Sc8Rh (I4/mmm)
functional: DFT (r2SCAN)
unit-cell volume: 412.9 Å³
number of atoms in the cell: 18

Cd<sub>3</sub>Zn<sub>3</sub>S<sub>2</sub>Se<sub>4</sub> (No. 156)
functional: DFT-LDA
unit-cell volume: 277.3 Å³
number of atoms in the cell: 12
volume per atom: 23.10 Å³

tetragonal ferrous telluride
functional: rev-vdW-DF2
unit-cell volume (Z = 2): 84.57 Å³

Ta<sub>3</sub>Ti<sub>5</sub> (No. 155)
functional: DFT (r2SCAN)
unit-cell volume (hexagonal axes, 24 atoms): 422.7 Å³
volume per atom: 17.61 Å³

Pt<sub>6</sub>Ag<sub>5</sub> (No. 12)
functional: PET-OMAD-S (machine-learned potential)
unit-cell volume: 344.0 Å³
number of formula units Z: 2
volume per atom: 15.64 Å³

SrPb<sub>2</sub>PuO<sub>6</sub> (No. 12)
functional: DFT (r2SCAN)
unit-cell volume (Z = 2): 342.4 Å³

1T-hafnium(IV) sulfide (No. 164)
functional: rev-vdW-DF2
unit-cell volume (Z = 1): 65.86 Å³

ordered In<sub>0.875</sub>Al<sub>0.125</sub>P (No. 111)
functional: PBE+D3(BJ)
unit-cell volume (16 atoms): 403.8 Å³
volume per atom: 25.24 Å³

2H-copper aluminum dioxide
functional: DFT (PBEsol)
unit-cell volume (Z = 2): 79.24 Å³

beta-mercury(II) sulfide
functional: DFT (PBE)
unit-cell volume (8 atoms): 217.0 Å³

Ti<sub>4</sub>GaC<sub>2</sub>As (No. 187)
functional: SevenNet-0 (machine-learned potential)
unit-cell volume (8 atoms): 109.5 Å³

CsVF<sub>6</sub> (cesium hexafluorovanadate(V)) (No. 216)
functional: DFT (PBEsol)
unit-cell volume: 724.0 Å³
number of atoms in the cell: 32

PbAs<sub>2</sub>Po<sub>4</sub> (No. 12)
functional: r2SCAN+rVV10
unit-cell volume (Z = 2): 464.0 Å³

LaAu2ZnGa2 (P-3m1)
functional: DFT (r2SCAN)
unit-cell volume: 120.2 Å³
number of formula units Z: 1
volume per atom: 20.03 Å³

NiCr (No. 51)
functional: BEEF-vdW
unit-cell volume: 44.69 Å³
number of formula units Z: 2
volume per atom: 11.17 Å³

Zr<sub>3</sub>Hf<sub>3</sub>GeSi<sub>2</sub> (No. 189)
functional: GAM
unit-cell volume (9 atoms): 169.7 Å³

delafossite copper(I) gallium oxide
functional: N12
unit-cell volume (hexagonal axes, Z = 3): 130.4 Å³

LaCd<sub>2</sub>O<sub>2</sub>(AsO<sub>4</sub>) (No. 36)
functional: DFT (r2SCAN)
unit-cell volume: 572.4 Å³
number of atoms in the cell: 40

RhNiSi<sub>3</sub>Ge (No. 10)
functional: DFT (r2SCAN)
unit-cell volume: 174.0 Å³
number of formula units Z: 2

In3GaAlAs2Sb3 (Cm)
functional: MACE-MPA-0+D3(BJ) (machine-learned potential)
unit-cell volume: 591.8 Å³
number of formula units Z: 2

NaCdSb (No. 62)
functional: SevenNet-0 (machine-learned potential)
unit-cell volume (12 atoms): 336.7 Å³

Hf<sub>6</sub>Ti<sub>6</sub>Al<sub>3</sub>In (No. 42)
functional: DFT (r2SCAN)
unit-cell volume (64 atoms): 1212 Å³

orthorhombic perchlorate of potash
functional: r2SCAN+rVV10
unit-cell volume: 343.7 Å³
number of formula units Z: 4

LiAg<sub>2</sub>BiSe<sub>4</sub> (No. 82)
functional: DFT (PBEsol)
unit-cell volume (16 atoms): 425.8 Å³